Crystal  Symmetry  System  Theory  Remark  Result
SnI2Br2(20-3) surface  C2/c  -  r²SCAN+rVV10  -  surface energy per unit area 0.12 J/m²
rutile TiO2  P42/mnm  substitutional Mg on the Ti site adjacent to substitutional Al on the Ti site  HSE06 hybrid DFT  sensitive to the host's soft mode  (0/-3) transition level above the valence band 0.57 eV; (0/-3) transition level below the conduction band 2.81 eV